Simulation summary

Pt2Mo-type MoNi2 (Immm) by SevenNet-l3i5 (machine-learned potential) → unit cell volume 74.49 Å³, number of formula units Z 2, volume per atom 12.41 Å³
2H-silver by GFN1-xTB (tight binding) → unit cell volume (2 atoms) 37.82 Å³, volume per atom 18.91 Å³
HfTa3O8 (C2/m) by PBEsol → unit cell volume (Z = 2) 285.2 Å³, volume per atom 11.89 Å³
LaPtSi3 (Fmm2) by r2SCAN → unit cell volume (20 atoms) 367.6 Å³, volume per atom 18.38 Å³
TaNi4Al5 (P4/mmm) by PBEsol → unit cell volume (Z = 1) 126.2 Å³
Mg3Zn5S8 (P3m1) by PBEsol → unit cell volume 326.5 Å³, number of formula units Z 1
monoclinic MgSe2 (C2/m) by PBEsol → unit cell volume (6 atoms) 145.1 Å³
ZrSe2 (P21/c) by MACE-MPA-0 (machine-learned potential) → unit cell volume (12 atoms) 281.8 Å³